At the DFT-r2SCAN level, Fe1 H6 K2 Li1 [Fm-3m] shows a unit cell volume of 456.8 Å³ and a number of formula units Z of 4.

At the rVV10 level, Hf1 S6 Ti1 Zr1 [Cm] shows a unit cell volume of 393.4 Å³ and a number of atoms in the cell of 18.

At the DFT-r2SCAN level, Co3 Ge1 Sc2 [P63/mmc] shows a unit cell volume of 173.2 Å³, a number of formula units Z of 2 and a volume per atom of 14.43 Å³.

According to MACE-MPA-0 (machine-learned potential), Ga2 N5 Sc2 Y1 [R3m] has a unit cell volume (hexagonal axes) of 339.9 Å³, a number of formula units Z of 3 and a volume per atom of 11.33 Å³.